| Compound | Space group | Case | Functional | Remark | Result | measured |
|---|---|---|---|---|---|---|
| Hg₃S₂Se | C2/c | - | GGA-PBEsol | doubtful | directionally averaged hole effective mass (harmonic mean) 0.667 m0 | - |
| IrPdIn₂ intermetallic | Fm-3m | - | r²SCAN | - | Ir 5d PDOS at EF (states/eV/Ir atom) 0.78; Pd 4d PDOS at EF (states/eV/Pd atom) 0.32; In 5s PDOS at EF (states/eV/In atom) 0.047; In 5p PDOS at EF (states/eV/In atom) 0.27 | - |
| LaPaPt₂Ge₂ (lanthanum protactinium platinum germanide) | P-3m1 | - | r²SCAN | - | bandgap calculated with spin–orbit coupling (SOC) 0.00 eV | - |
| Rb₃U₂PuO₉ (rubidium uranium plutonium oxide) | P-3m1 | - | r²SCAN | - | DOS at the Fermi level (SOC included) 0.74 per eV per atom | - |
| Cs₅AuBr₄ (cesium gold bromide) | I4/mmm | - | r2SCAN+rVV10 | - | average volume per atom 46.8 Å3/atom | - |
| BaGeTeO₆ | P312 | - | r²SCAN | signs depend on the cell's orientation | piezoelectric constant e14 -0.06 C m⁻²; piezoelectric constant e22 -0.09 C m⁻² | - |
| AgAuSb (silver gold antimonide) | F-43m | - | r²SCAN | - | B0 89 GPa | - |
| CaBi2O5 | Cmcm | - | r²SCAN | - | Bi NQCC (absolute value) 192 MHz; Bi NQR frequency ν_NQR (highest line) 31.4 MHz | - |
| Gd2O3 | R-3c | temperature: 300 | Boltzmann equation in PET-OMat, on a structure that the potential relaxed and DFT didn't | - | relative coherence contribution to the lattice thermal conductivity at 300 K (BTE, machine-learned potential) 3.96 %; 4ph share of the total scattering rate of heat-carrying phonons at 300 K (phonon BTE with an ML potential) 4.7 %; mean free path above which phonons carry half of the heat at 300 K (Boltzmann transport, machine-learned potential) 70.2 nm; lattice thermal conductivity κa at 300 K (Boltzmann transport, ML potential) 8.61 W/m·K; MLIP-based phonon thermal conductivity in the b direction at 300 K from Boltzmann transport theory 8.61 W/m·K; c-axis lattice thermal conductivity at 300 K from the Boltzmann transport equation with a machine-learned potential 7.78 W/m·K | Gd2O3 (Ia-3): thermal conductivity = 0.1 W/(cm K), or 10 W/(m K) |
| Cs₃CoCl₅ (cesium cobalt chloride) | I4/mcm | (110) slab, terminated by a half layer of Cs₂Cl₂, with Cs beneath | r2SCAN+U+rVV10 | - | computed Eg(surface) 3.31 eV | - |
| Zr₆NbRh₅ intermetallic | Immm | - | r²SCAN | - | real relative permittivity (n² − k²) at 633 nm -5.8; dielectric loss factor ε″ at 633 nm wavelength 23 | - |
| K₂LiPa₃S₈ (potassium lithium protactinium sulfide) | Cm | - | r2SCAN+rVV10 | - | net spin moment with SOC 1.78 μB per formula unit | - |
| C₇H₅KO₅S | P-1 | - | r2SCAN+rVV10 | - | stiffness matrix element C24 -6.2 GPa; stiffness matrix element C25 -2.7 GPa; stiffness matrix element C26 -1.3 GPa; stiffness matrix element C34 -26.3 GPa; stiffness matrix element C35 -17.1 GPa; stiffness matrix element C36 5.8 GPa | - |
| La₃Pt₂CuIn₃ intermetallic | P-62m | - | SevenNet-l3i5 (machine-learned potential) | - | B0 78 GPa | - |
| ZnAl₂Te₄ (zinc aluminum telluride) | I-4 | holes | HSE06+SOC | - | Seebeck coefficient (1e+18 cm⁻³ doping, 900 K) 657 μV/K; Seebeck coefficient (1e+19 cm⁻³ doping, 900 K) 460 μV/K; Seebeck coefficient (1e+20 cm⁻³ doping, 900 K) 268 μV/K; Seebeck coefficient (1e+21 cm⁻³ doping, 900 K) 109 μV/K | - |
| TaNiPd2 | I4/mmm | - | r²SCAN | metallic, and in good metals electrons carry most of the heat | B/G ratio 2.41; longitudinal sound velocity 5.25 km/s; speed of sound (transverse waves) 2.71 km/s; average sound velocity 3.04 km/s; Debye temperature (ΘD) 373 K; minimum lattice contribution to the thermal conductivity 1.0 W/m·K | - |